| Compound | Space group | Method | Result |
|---|---|---|---|
| IrPS | Pmn21, #31 | r2SCAN meta-GGA | E_hull (compound itself excluded from the hull) 36 meV per atom; energy of cohesion 5.33 eV atom⁻¹ |
| ScMg5Pt6Sn3 | P3m1 | DFT (PBE) | E_hull (compound itself excluded from the hull) 19 meV per atom |